Calculated properties

When Ti5AuIn2 in I4/mmm is calculated with r²SCAN, the unit cell volume is 290.1 Å³ and the number of formula units Z is 2. When MgZnS<sub>2</sub> in Cm, monoclinic is calculated with MACE-MPA-0 (machine-learned potential), the volume of the conventional unit cell is 346.5 Å³ and the number of formula units Z is 4. When ordered Sn<sub>0.5</sub>Si<sub>0.5</sub>C in P3m1, trigonal is calculated with GGA-PBE, the unit cell volume (8 atoms) is 107.0 Å³. When Al<sub>2</sub>InN<sub>3</sub> in P-3m1, trigonal is calculated with DFT-LDA, the unit cell volume (12 atoms) is 114.0 Å³. We ran r2SCAN+rVV10 on CdInBiTe in Cmmm, orthorhombic and found that its unit-cell volume is 613.4 Å³ and its number of atoms in the cell is 16. When ZnGa<sub>2</sub>Te<sub>4</sub> (zinc gallium telluride) in Aem2, orthorhombic is calculated with GGA-PBE, the cell volume is 882.1 Å³ and the number of formula units Z is 4. When AgAuGa2S4 in P2221 is calculated with GGA-PBEsol, the cell volume V is 332.8 Å³, the number of formula units Z is 2 and the volume per atom is 20.80 Å³. When ScTiRe4 in F-43m is calculated with PET-OMat-S (machine-learned potential), the volume of the unit cell (Z = 4) is 406.1 Å³ and the volume per atom is 16.92 Å³. We ran r²SCAN on Mg<sub>2</sub>ZnCdSn<sub>2</sub>O<sub>8</sub> in Imm2, orthorhombic and found that its unit-cell volume is 338.6 Å³ and its number of formula units Z is 2. We ran GGA-PBEsol on Ti<sub>2</sub>Ni<sub>5</sub>Pd in I4/mmm, tetragonal and found that its unit cell volume is 189.5 Å³ and its number of formula units Z is 2. We ran r²SCAN on Fe<sub>3</sub>B<sub>2</sub> in P4/mbm, tetragonal and found that its cell volume (10 atoms) is 88.20 Å³. We ran r2SCAN+rVV10 on InAl6Sb7 in P63 and found that its unit cell volume (28 atoms) is 835.8 Å³ and its volume per atom is 29.85 Å³. We ran revTPSS on Co<sub>2</sub>CuAl in Fm-3m, cubic and found that its cell volume (16 atoms) is 176.5 Å³. We ran r²SCAN on ZnSiAs<sub>2</sub> (zinc silicon arsenide) in Pna2<sub>1</sub>, orthorhombic and found that its cell volume V (16 atoms) is 343.8 Å³. We ran revPBE+D3(BJ) on Cu2O in Pn-3m and found that its unit cell volume is 77.27 Å³ and its number of atoms in the cell is 6. We ran GGA-PBE on Ge<sub>5</sub>Si in P3m1, trigonal and found that its unit cell volume (6 atoms) is 140.1 Å³ and its volume per atom is 23.35 Å³. We ran GGA-PBEsol on NbFeN<sub>2</sub> in P-4m2, tetragonal (remark: doubtful) and found that its unit cell volume (4 atoms) is 44.18 Å³. When Sr<sub>2</sub>LuBiO<sub>6</sub> in C2/m, monoclinic is calculated with r²SCAN, the unit-cell volume (20 atoms) is 291.3 Å³. We ran r2SCAN+D4 on Li2ZrF6 in P-31m and found that its unit-cell volume is 97.83 Å³ and its number of atoms in the cell is 9. We ran r2SCAN+rVV10 on C12H13Fe2NO6S2 in P-1 and found that its cell volume is 812.9 Å³, its number of formula units Z is 2 and its volume per atom is 11.29 Å³. We ran r2SCAN+rVV10 on Mg2(BO3)(OH) in Pnma and found that its unit cell volume is 280.6 Å³ and its number of formula units Z is 4. We ran r2SCAN+U on Hg<sub>2</sub>MnUO<sub>6</sub> in P2<sub>1</sub>/c, monoclinic and found that its cell volume is 265.8 Å³, its number of atoms in the cell is 20 and its volume per atom is 13.29 Å³. We ran r2SCAN+rVV10 on LaO(O2) in Cmcm and found that its unit-cell volume (16 atoms) is 212.0 Å³. We ran DFT-LDA on Cd<sub>2</sub>SeTe in C2/m, monoclinic and found that its cell volume V is 389.1 Å³ and its number of formula units Z is 4. When Mn (manganese) in I4/mmm, tetragonal is calculated with DFT-LDA (remark: doubtful), the unit-cell volume (2 atoms) is 20.17 Å³. When Ca2Cu in I4/mmm is calculated with TM, the cell volume V (6 atoms) is 164.9 Å³. When TiPtO<sub>4</sub> in Imm2, orthorhombic is calculated with SevenNet-l3i5 (machine-learned potential), the unit cell volume (Z = 8) is 534.7 Å³. We ran r²SCAN on CdHg<sub>5</sub>S<sub>2</sub>Se<sub>4</sub> in P1, triclinic and found that its cell volume V (Z = 1) is 340.0 Å³. When HfNb in Fd-3m, cubic is calculated with DFT-LDA, the unit cell volume is 300.1 Å³ and the number of formula units Z is 8. When Y<sub>2</sub>NiAuC in P4/mmm, tetragonal is calculated with optB86b-vdW, the conventional cell volume is 90.23 Å³, the number of atoms in the cell is 5 and the volume per atom is 18.05 Å³. When L10 platinum manganese is calculated with MACE-MPA-0 (machine-learned potential), the volume of the unit cell (2 atoms) is 30.02 Å³. We ran HISS on NbB<sub>4</sub> in Immm, orthorhombic and found that its unit cell volume is 89.30 Å³ and its number of formula units Z is 2.